[HSE06 with independent particles] Cs1 H1 Si8 (space group P21/m): HSE06 high-frequency dielectric constant in the independent-particle approximation = 9.28, HSE06 absorption coefficient at 193 nm = 168.17 per μm